| compound | symmetry | system | theory | result |
|---|---|---|---|---|
| C10H6N6O3 | P-1 | - | r2SCAN+rVV10 | K_0 14 GPa |
| In3NSb2 | I-4m2 | - | HSE06 | DOS near E_F (about ±0.2 eV) 0.118 states/eV per atom |
| anti-Ruddlesden-Popper Ca4OSb2 | - | O-on-Sb antisite | r2SCAN+rVV10 with HSE06 band edges | (+/0) CTL above the VBM 1.31 eV; donor ionization energy (+/0) 0.23 eV; acceptor ionization energy (0/-) 1.47 eV; (0/-) CTL below the CBM 0.08 eV |
| Ge2NiSc | Immm | - | r²SCAN | stiffness matrix element C44 60.3 GPa; stiffness matrix element C55 34.4 GPa; stiffness matrix element C66 56.7 GPa |
| Co2PdZr5 | I4/mcm | - | r²SCAN | zirconium 4d occupation number per atom 3.1; centre of gravity of the occupied Zr 4d states with respect to the Fermi energy -2.00 eV; cobalt 3d occupation number per atom 7.9; centre of gravity of the occupied Co 3d states with respect to the Fermi energy -2.05 eV; palladium 4d occupation number per atom 9.2; centre of gravity of the occupied Pd 4d states with respect to the Fermi energy -3.79 eV |
| melt-quenched amorphous Si0.8Al0.2OxNy (N/(N+O) = 0.07) | - | - | a learned potential | mass density ρ_m 2.340 g/cc; number density of atoms 70.147 atoms/nm³; average cation coordination number 4.015 |
| CuPtZr4 | Cmmm | - | r²SCAN | optical absorption per unit volume of a small spherical particle in water between 400 and 700 nm 14 μm²/μm³; optical absorption per unit volume of a small spherical particle in water between 700 and 1350 nm 4.1 μm²/μm³ |
| Al6NbZr | P4/mmm | - | r²SCAN | rigidity modulus 105 GPa; tensile modulus 245 GPa |
| Hf2MoPd | P4/mmm | - | r²SCAN | unscreened Drude plasma energy 4.74 eV; lowest unscreened intraband plasma energy over electric-field directions 4.21 eV; lowest plasmon frequency 13.12 eV; solar absorptivity of the opaque material 42 %; daylight transmittance of a 10 nm film 22 %; energy width ΔE of the hyperbolic window 0.00 eV |
| Rb4LiPu3O12 | Fmm2 | - | r²SCAN | m*_DOS (electrons) 3.8 m_e; electron effective density of states (Nc) at room temperature 1.9e+20 per cm³; separation between the lowest conduction band and the next one of the same spin 0.09 eV; hole effective mass m_p* 8.1 m_e; hole density-of-states effective mass 7.5 m_e; effective density of states in the valence band at room temperature 5.2e+20 per cm³ |
| Mo2O2(PO4)(P2O7) | P-1 | - | r2SCAN+U | volume per atom 14.5 A^3/atom |
| AuCoSc2 | P4/mmm | - | r²SCAN | optical absorption per unit volume of a small spherical particle in water between 400 and 700 nm 18 μm²/μm³; optical absorption per unit volume of a small spherical particle in water between 700 and 1350 nm 8.8 μm²/μm³ |
| Ag3HfNaS4 | P-43m | - | r²SCAN | cell length a 6.108 angstrom; D_calc 4.762 g/cc; ⟨d_NN⟩ 2.520 angstrom; shortest bond length from S to its first coordination sphere 2.415 angstrom; maximum distance from S to its first-shell neighbors 2.874 angstrom |
| AlCsO4Ti | Imm2 | - | r²SCAN | principal component of the electric field gradient at the aluminum site -1.58 ×10²¹ V/m²; asymmetry parameter η of the Al EFG tensor 0.14; absolute value of eQV_zz/h at the aluminum nucleus 5.61 MHz; maximum aluminum nuclear quadrupole resonance (NQR) frequency 1.68 MHz; principal component of the electric field gradient at the titanium site -1.36 ×10²¹ V/m²; asymmetry parameter η of the Ti EFG tensor 0.88 |
| Ga4V2Y | I4/mmm | - | r2SCAN+SOC | magneto-crystalline anisotropy energy density K_MCA -0.27 MJ/m³; MCA energy -0.10 meV per magnetic atom |
| ZnTi5N6 | C2/m | - | r²SCAN | minimum titanium–nitrogen bond distance d_min 2.10 angstrom; minimum zinc–nitrogen bond distance d_min 2.14 angstrom |